[PBE0] m-ZrO2, Ga-for-Zr substitution neighboring a Ta-for-Zr substitution: metastable (-/2-) CTL above the VBM = 5.59 eV
[r2SCAN with HSE06 band edges] alpha-Tb2S3, Cl-for-S substitution, site 4c at 0.27 0.25 0.2, in the growth that favours it most (remark: Its formation energy is below zero at every Fermi level, so either the crystal takes up this defect in bulk, or a competing phase that would limit it isn't listed): formation energy (EF = Eg/2) = -1.13 eV
[r2SCAN meta-GGA] CsOsRhP2 [#119]: Fermi-level DOS including spin-orbit effects = 0.26 per eV per atom
[r2SCAN meta-GGA] Sc5HfNi6 [#71]: volume-normalised absorption cross-section of a small spherical particle in water over 400–700 nm = 19 μm²/μm³, volume-normalised absorption cross-section of a small spherical particle in water over 700–1350 nm = 9.9 μm²/μm³